Formula & Space group & Theory & Result \\
\hline
orthorhombic V$_{3}$IrN & Cmcm & r2SCAN meta-GGA & V 3d partial density of states at the Fermi level per eV per V atom 1.02; Ir 5d partial density of states at the Fermi level per eV per Ir atom 0.42; N 2p partial density of states at the Fermi level per eV per N atom 0.046 \\
tetragonal InCrSeF$_{2}$ & P4/mmm & r2SCAN meta-GGA & In 5s partial density of states at the Fermi level per eV per In atom 0.27; In 5p partial density of states at the Fermi level per eV per In atom 0.11; Cr 3d partial density of states at the Fermi level per eV per Cr atom 0.60; Se 4p partial density of states at the Fermi level per eV per Se atom 0.35; F 2p partial density of states at the Fermi level per eV per F atom 0.016 \\
tetragonal V$_{2}$Ir$_{3}$Al & P4/mmm & r2SCAN meta-GGA & V 3d partial density of states at the Fermi level per eV per V atom 1.09; Ir 5d partial density of states at the Fermi level per eV per Ir atom 0.30; Al 3p partial density of states at the Fermi level per eV per Al atom 0.068 \\
intermetallic URh5Zn2 & I4/mmm & r2SCAN meta-GGA & U 6d partial density of states at the Fermi level per eV per U atom 0.13; U 5f partial density of states at the Fermi level per eV per U atom 0.45; Rh 4d partial density of states at the Fermi level per eV per Rh atom 0.60; Zn 3d partial density of states at the Fermi level per eV per Zn atom 0.009 \\